Simulation summary

Q: What does DFT-PBEsol give for LaNiSi₂ (space group R3̄m)?
A: The unit cell volume (hexagonal axes, Z = 3) is 213.4 Å³ and the volume per atom is 17.78 Å³.

Q: What does DFT-PBE give for Ga₅As₂Sb₃ (space group R3m)?
A: The unit-cell volume (hexagonal axes, 30 atoms) is 824.9 Å³.

Q: What does DFT-PBEsol give for RbSnP (space group R3m)?
A: The unit cell volume (hexagonal axes, 9 atoms) is 273.9 Å³ and the volume per atom is 30.43 Å³.

Q: What does EAM (force field) give for TiAu₃ (space group P4/mmm)?
A: The unit cell volume is 69.87 Å³, the number of formula units Z is 1 and the volume per atom is 17.47 Å³.

Q: What does PET-OMat-S (machine-learned potential) give for ZrNiSi₂ (space group Pmn2₁)?
A: The unit cell volume is 115.8 Å³, the number of atoms in the cell is 8 and the volume per atom is 14.48 Å³.

Q: What does DFT (r2SCAN) give for Zn₂GaO₃F (space group P4₁)?
A: The unit cell volume is 304.6 Å³ and the number of formula units Z is 4.

Q: What does r2SCAN+SOC give for NaLi3ZrSe2S2 (space group Cmm2)?
A: The cell volume is 469.6 Å³ and the number of formula units Z is 2.

Q: What does DFT (r2SCAN) give for Sc3GeTe2 (space group Fddd)?
A: The volume of the unit cell is 2311 Å³ and the number of formula units Z is 16.

Task: estimate the DFT (r2SCAN) result for Lu5Se2S5 (space group C2/m).
Answer: volume of the unit cell 534.0 Å³ and number of atoms in the cell 24

Q: What does PET-OMAD-S (machine-learned potential) give for NaLaO₂ (space group R3̄m)?
A: The cell volume (hexagonal axes, 12 atoms) is 183.1 Å³.

Q: What does MACE-MPA-0 (machine-learned potential) give for In₂Ga₃AlP₆ (space group Cm)?
A: The volume of the unit cell (Z = 2) is 545.8 Å³.

Q: What does DFT (r2SCAN) give for scheelite-type SrCrO₄?
A: The volume of the unit cell (24 atoms) is 331.9 Å³ and the volume per atom is 13.83 Å³.

Q: What does r2SCAN+rVV10 give for CaLaPdCu (space group Amm2)?
A: The cell volume V (8 atoms) is 192.9 Å³.

Q: What does DFT (LDA) give for HfNb₂CN₂ (space group P3m1)?
A: The volume of the conventional unit cell is 64.82 Å³ and the number of atoms in the cell is 6.

Q: What does DFT-PBEsol give for Pt₆Mn₅Al (space group C2/m) (remark: not the ground state)?
A: The unit cell volume (Z = 2) is 345.0 Å³.

Task: estimate the SG4 result for MgTaIr₂ (space group Fm3̄m).
Answer: unit cell volume (16 atoms) 245.1 Å³